Crystal, Symmetry, Method, Result, experiment
monoclinic BiTlTe2, "C2/m, #12", r2SCAN+rVV10, density 8.08 g/cm³; cohesive energy 2.78 eV/atom, "BiTlTe2 (rhombohedral, R-3m): density = 8.06 g/cm³ (experimental density)"
orthorhombic PtRb2Se2, "Immm, #71", vdW-DF-cx, density 6.08 g/cm³; energy above competing phases -84 meV/atom, -
hexagonal Cd2Rh3Sr, "P6/mmm, #191", DFT-r2SCAN, density 8.72 g/cm³; cohesive energy 3.54 eV/atom; states at Fermi level 0.91 per eV per atom, -
cubic ordered CsI0.25Br0.75, "Pm-3m, #221", rev-vdW-DF2, density 3.73 g/cm³; energy above competing phases 36 meV/atom, -
hexagonal SnBeK2Sb2, "P-6m2, #187", DFT-r2SCAN, density 3.88 g/cm³; energy above competing phases 19 meV/atom; cohesive energy 2.70 eV/atom, -
hexagonal GaAuMg, "P6_3/mmc, #194", DFT-PBE, density 8.78 g/cm³; cohesive energy 2.79 eV/atom; states at Fermi level 0.28 per eV per atom, -
hexagonal Nb2SrO6, "P6_3/m, #176", DFT-r2SCAN, density 4.69 g/cm³; energy above competing phases 32 meV/atom; cohesive energy 6.62 eV/atom, "Nb2SrO6 (monoclinic, P21/c): density = 5.11 g/cm³ (298 K)"
triclinic WAsOF7, "P1, #1", r2SCAN+D4, density 4.53 g/cm³; energy above competing phases 17 meV/atom, -
orthorhombic Ag2Li2Na2S3, "Cmcm, #63", DFT-PBE, density 3.29 g/cm³; energy above competing phases 7 meV/atom; cohesive energy 3.04 eV/atom, -
tetragonal Ir2YSi2, "I4/mmm, #139", DFT-r2SCAN, density 10.73 g/cm³; energy above competing phases -95 meV/atom; cohesive energy 6.72 eV/atom; states at Fermi level 0.35 per eV per atom, -
tetragonal VK3O4, "I-42m, #121", r2SCAN+rVV10, density 2.66 g/cm³; cohesive energy 4.73 eV/atom, -
B2 AgSc, -, DFT-PBE, density 6.25 g/cm³; energy above competing phases -31 meV/atom; cohesive energy 3.61 eV/atom; states at Fermi level 0.77 per eV per atom, -
orthorhombic Mn3Li2F12, "Cmm2, #35", r2SCAN+U, density 3.47 g/cm³; energy above competing phases 47 meV/atom, -
trigonal Fe4Rb2O7, "P-31m, #162", r2SCAN+U, density 5.04 g/cm³; energy above competing phases 21 meV/atom, -
cubic ZrN, -, DFT-r2SCAN, density 7.25 g/cm³; energy above competing phases -76 meV/atom; cohesive energy 7.18 eV/atom; states at Fermi level 0.32 per eV per atom, "density = 7.3 g/cm³ (B1, X-ray), cohesive energy = 7.48 eV per atom (NaCl type)"
rhombohedral Al3Co2Na5O10, "R-3m, #166", r2SCAN+rVV10, density 4.25 g/cm³; energy above competing phases 3 meV/atom; cohesive energy 5.12 eV/atom, -
Tl2GeTe5, I4/mcm, r2SCAN+rVV10, density 7.16 g/cm³; energy above competing phases 13 meV/atom; cohesive energy 2.84 eV/atom; states at Fermi level 0.06 per eV per atom, "Tl2GeTe5 (tetragonal, P4/mbm): density = 7.34 g/cm³ (X-ray density)"
CuGaI4, I-4, DFT-PBE, density 4.28 g/cm³; energy above competing phases -30 meV/atom; cohesive energy 2.31 eV/atom, -
HPO3, P21, r2SCAN+D4, density 2.45 g/cm³, "HPO3 (amorphous): density = 2.18 g/cm³ (83 K, gas volumetry)"
tetragonal Nd8CaS9F8, "I4/mmm, #139", DFT-r2SCAN, density 5.63 g/cm³; energy above competing phases 24 meV/atom, -
trigonal Ge, "P-3m1, #164", DFT-r2SCAN, density 5.32 g/cm³; energy above competing phases 83 meV/atom; cohesive energy 3.80 eV/atom; states at Fermi level 0.16 per eV per atom, "Ge (diamond cubic, Fd-3m): density = 5.323 g/cm³ (293 K); Ge (diamond, Fd-3m): cohesive energy = 3.85 eV per atom (0 K)"
GeH2Br2, C2/c, rev-vdW-DF2, density 3.31 g/cm³, -
orthorhombic RhMgSi, "Pnma, #62", DFT-r2SCAN, density 5.61 g/cm³; energy above competing phases -67 meV/atom; cohesive energy 4.69 eV/atom; states at Fermi level 0.37 per eV per atom, -
cubic perovskite SnCsI3, -, r2SCAN+rVV10, density 4.51 g/cm³; energy above competing phases 27 meV/atom; cohesive energy 2.76 eV/atom, -